First-principles data

C, isolated sheet, bilayer, parallel stacking, C above a hollow site; r2SCAN+rVV10; interlayer binding energy E_b of the two sheets: 0.318 J m-2
PtSe₂, isolated sheet, bilayer, 0° twist, Se atop Se; PBE+D3(BJ); interlayer binding energy E_b of the two sheets: 0.295 J m-2
SnTe2, sheet, two layers, parallel, Te over Te; RPBE+D3; interlayer binding energy E_b of the two sheets: 0.164 J m-2
GaSe, isolated sheet, 2L, θ = 180°, Se atop Se; PBEsol+D3(BJ); interlayer binding energy E_b of the two sheets: 0.357 J m-2
Bi₂Te₃, isolated sheet, bilayer, one layer rotated by 180°, Te over deeper-lying Te; PBE+D3(BJ); interlayer binding energy E_b of the two sheets: 0.414 J m-2
ordered In₀.₅Ga₀.₅S, isolated sheet, bilayer, 180° twist, S on top of Ga; PET-OMAD-S+D3(BJ) (machine-learned potential); interlayer binding energy E_b of the two sheets: 0.434 J m-2
MoSTe, isolated sheet, parallel bilayer, S-on-Te stacking; optB88-vdW; interlayer binding energy E_b of the two sheets: 0.340 J m-2
ZrAsBr, sheet, two layers, parallel, As over As; LDA; interlayer binding energy E_b of the two sheets: 0.213 J m-2
InSe, isolated sheet, 2L, θ = 180°, Se atop Se; rev-vdW-DF2; interlayer binding energy E_b of the two sheets: 0.163 J m-2
GaS, isolated sheet, bilayer, 180° twist, S on top of Ga; PBE+D3(BJ); interlayer binding energy E_b of the two sheets: 0.286 J m-2
MoTe₂, isolated sheet, bilayer, 0° twist, Te atop Te; rev-vdW-DF2; interlayer binding energy E_b of the two sheets: 0.208 J m-2
BiSbSeTe2, sheet, two layers, turned 180°, Te over Se; MACE-MPA-0+D3(BJ) (machine-learned potential); interlayer binding energy E_b of the two sheets: 0.252 J m-2